Simulation summary

Formula; Symmetry; Method; Result
C3H2N2S; P1; r2SCAN+D4; "crystal density 1.39 g/cm^3; formation energy with respect to competing phases 383 meV/atom"
Cs2AgLaCl6; Fm-3m, cubic; r2SCAN+rVV10; "crystal density 3.74 g/cm^3; formation energy with respect to competing phases 28 meV/atom; cohesive energy per atom 3.91 eV/atom"
Zr4CN3; Pm-3m, cubic; DFT-PBEsol; "crystal density 7.223 g/cm^3; nearest-neighbor distance averaged over all atoms 2.292 angstrom; length of lattice vector a 4.584 angstrom; mean C–neighbor distance (6 nearest neighbors) 2.292 angstrom; mean N–neighbor distance (6 nearest neighbors) 2.292 angstrom"
Er2CuCl7; C2, monoclinic; vdW-DF3-opt2; crystal density 3.81 g/cm^3